Simulation summary

Mn₂VO₅ (C2/c)
functional: r2SCAN+U
energy gain of the FM state over the most stable alternative spin configuration: -12 meV per magnetic atom